First-principles data

Task: estimate the DFT (PBEsol) result for InFeHf2 in P4/mmm.
Answer: calculated band gap 0.00 eV

Q: What does r2SCAN meta-GGA give for La3CoAlS7 in P63?
A: The mean on-site interatomic force constant (IFC) for La is 113 N/m, the mean on-site interatomic force constant (IFC) for Co is 65 N/m, the mean on-site interatomic force constant (IFC) for Al is 216 N/m and the mean on-site interatomic force constant (IFC) for S is 111 N/m.

Q: What does DFT (PBEsol) give for CrRb2F4 in I4/mmm?
A: The lowest q = 0 optical phonon frequency ν_opt (minus sign if imaginary) is 70.50 cm-1.

Q: What does DFT (PBEsol) give for PtCo in P4/nmm?
A: The lowest q = 0 optical phonon frequency ν_opt (minus sign if imaginary) is 89.96 cm-1.

Q: What does r2SCAN meta-GGA give for Sc3GaO in Pm-3m?
A: The density of states within about 0.2 eV of the Fermi energy is 0.590 states/eV per atom.

Task: estimate the HSE06 hybrid DFT result for AlGa3InAs2Sb3 in Cm (at 6 GPa).
Answer: maximum first-shell In–neighbour separation r_max 2.721 Å and relative change in volume ΔV/V_0 -8.258 %

Task: estimate the HSE06 hybrid DFT result for the (110) surface of MgHfNiZn in F-43m (6.7 Å film).
Answer: WF 3.99 eV

Task: estimate the r²SCAN+rVV10 result for HfO2(010) [Pbca] on WSi2(001) [I4/mmm] (remark: this method missed its lab check).
Answer: optical dielectric constant of the film along the surface normal 4.88

Q: What does DFT (PBEsol) give for Lu5Ru4In in P4/mmm?
A: The formation enthalpy is -0.43 eV/atom.

Q: What does r2SCAN meta-GGA give for SnPdTh in F-43m?
A: The formation enthalpy is -0.95 eV/atom.

Q: What does r2SCAN meta-GGA give for SnIn4Mg15 in P4/mmm?
A: The K_0 is 46 GPa.

Q: What does r2SCAN meta-GGA give for BiO2 in I41/amd?
A: The maximum ρλ over the transport axes is 36.5 ×10⁻¹⁶ Ω m².